DFT results

## ZnAl₂SeS₃ (space group No. 8)
PBEsol results
unit-cell volume: 294.2 Å³
number of formula units Z: 2

## TiTa₂C₂ (space group No. 71)
WC results
unit-cell volume: 125.5 Å³
number of atoms in the cell: 10
volume per atom: 12.55 Å³